According to PBEsol, cubic SrSnO3 (space group Pm-3m) (+1.5% biaxial strain in the (111) plane) has an electron effective mass of 0.19 m₀.
At the r²SCAN+rVV10 level, Rb2MgBrCl3 (space group Immm) shows an electron effective mass of 0.40 m₀.
According to r2SCAN, KMo2O6F (space group C2/c) has an electron effective mass of 3.90 m₀.
According to GAM, chalcopyrite ZnGeP2 ((110) biaxial strain, ε∥ = -1.5%, ε⊥ = 0) (remark: doubtful) has an electron effective mass of 0.43 m₀.
According to r²SCAN+rVV10, tetragonal Cs3Mg2Br7 (space group I4/mmm) has an electron effective mass of 0.44 m₀.
At the r2SCAN level, orthorhombic Li3CaCuN2 (space group Imma) shows an electron effective mass of 0.29 m₀.
At the r²SCAN+rVV10 level, C12H6F6N2O (space group C2/c) shows an electron effective mass of 7.60 m₀.
According to HSE06+D3(BJ), monoclinic C18H10Br2O2S2 (space group P21/c) has an electron effective mass of 1.47 m₀.